DFT results

Compound	Symmetry	Case	Theory	Result
AlBNAs	R3m	(10$\bar{1}$0) biaxial strain, ε = +1.6%	GGA-PBEsol	lowest zone-centre optic mode frequency (negative when imaginary) 153.8 cm^-1
AlY$_2$ScN$_4$	Cmmm	keeping the ScIn$_2$AlN$_4$ lattice	LDA	lowest zone-centre optic mode frequency (negative when imaginary) -257.8 cm^-1
BaSrYTaO6	F-43m	-	SevenNet-l3i5 (machine-learned potential)	lowest zone-centre optic mode frequency (negative when imaginary) -144.6 cm^-1
Cd$_3$Pd$_2$	P$\bar{3}$m1	-	rev-vdW-DF2	lowest zone-centre optic mode frequency (negative when imaginary) 83.12 cm^-1
GaAlScN$_3$	P3m1	-	GGA-PBEsol	lowest zone-centre optic mode frequency (negative when imaginary) 134.7 cm^-1; mean electronic dielectric constant ε$_∞$ 8.013; coefficient of linear expansion at 300 K averaged over the three principal axes 9.054 ppm/K; CTE perpendicular to c at 300 K 8.827 ppm/K; α$_c$ at 300 K 9.508 ppm/K; Gruneisen gamma at 300 K 1.963
Al$_2$GaN$_3$	P3m1	-	GGA-PBEsol	lowest zone-centre optic mode frequency (negative when imaginary) 144.6 cm^-1; average lattice thermal conductivity at 300 K 130.7 W/mK; basal-plane (⊥ c) lattice thermal conductivity at T = 300 K 156.9 W/mK; lattice thermal conductivity parallel to c (300 K) 78.23 W/mK; average lattice thermal conductivity of the isotopically pure crystal at 300 K 137.8 W/mK
AlBP$_2$	R3m	-	PET-MAD-S 1.6 (machine-learned potential)	lowest zone-centre optic mode frequency (negative when imaginary) 143.4 cm^-1
PdSiGe	I$\bar{4}$m2	-	r²SCAN	lowest zone-centre optic mode frequency (negative when imaginary) 125.2 cm^-1
K$_4$Sb$_3$Br$_3$	Cm	-	PET-OMAD-S (machine-learned potential)	lowest zone-centre optic mode frequency (negative when imaginary) -30.72 cm^-1
VZrC$_2$	P4/mmm	-	PET-OMAD-S (machine-learned potential)	lowest zone-centre optic mode frequency (negative when imaginary) 228.9 cm^-1
SnNaAs	P6$_3$mc	-	LDA	lowest zone-centre optic mode frequency (negative when imaginary) 35.46 cm^-1
WMoC	Pmn2$_1$	-	GGA-PBEsol	lowest zone-centre optic mode frequency (negative when imaginary) 122.4 cm^-1; e-ph coupling constant 0.649; electron mean free path λ (300 K) 4.321 nm
Cd$_3$SeTe$_2$	P3m1	at 4.5 GPa	PET-MAD-S 1.6 (machine-learned potential)	lowest zone-centre optic mode frequency (negative when imaginary) 20.21 cm^-1
ordered Mg$_{0.5}$Zn$_{0.5}$Se	P3m1	-	GGA-PBEsol	lowest zone-centre optic mode frequency (negative when imaginary) 49.43 cm^-1; mean electronic dielectric constant ε$_∞$ 5.985; average lattice thermal conductivity at 300 K 10.98 W/mK; basal-plane (⊥ c) lattice thermal conductivity at T = 300 K 11.55 W/mK; lattice thermal conductivity parallel to c (300 K) 9.856 W/mK; average lattice thermal conductivity of the isotopically pure crystal at 300 K 11.56 W/mK
Al$_2$CuRh	Fm$\bar{3}$m	-	GGA-PBEsol	lowest zone-centre optic mode frequency (negative when imaginary) 135.0 cm^-1; electron mean free path λ (300 K) 9.155 nm
Nb$_2$TaWC$_4$	P4/mmm	-	r²SCAN	lowest zone-centre optic mode frequency (negative when imaginary) 117.1 cm^-1
BeF$_2$	Fm$\bar{3}$m	-	GGA-PBEsol	lowest zone-centre optic mode frequency (negative when imaginary) -324.4 cm^-1
PdIrSi$_2$	Pmn2$_1$	-	MACE-MPA-0 (machine-learned potential)	lowest zone-centre optic mode frequency (negative when imaginary) 72.47 cm^-1
BiCuN$_2$	I$\bar{4}$2d	-	PET-MAD-S 1.6 (machine-learned potential)	lowest zone-centre optic mode frequency (negative when imaginary) 86.32 cm^-1
Ni$_2$PtFe	Cmmm	-	MACE-MPA-0 (machine-learned potential)	lowest zone-centre optic mode frequency (negative when imaginary) 91.10 cm^-1
rock-salt ScN	Fm$\bar{3}$m	ε$_{biax}$ = +2.25% in the (001) plane, all other strains zero	WC	lowest zone-centre optic mode frequency (negative when imaginary) 224.7 cm^-1
hcp Lu	-	-	GGA-PBE	lowest zone-centre optic mode frequency (negative when imaginary) 69.35 cm^-1
Ti	P6/mmm	at 4 GPa	MEAM (force field)	lowest zone-centre optic mode frequency (negative when imaginary) 68.85 cm^-1
half-Heusler SnPdTi	-	-	GGA-PBEsol	lowest zone-centre optic mode frequency (negative when imaginary) 193.5 cm^-1; average lattice thermal conductivity at 300 K 16.52 W/mK; average lattice thermal conductivity of the isotopically pure crystal at 300 K 17.21 W/mK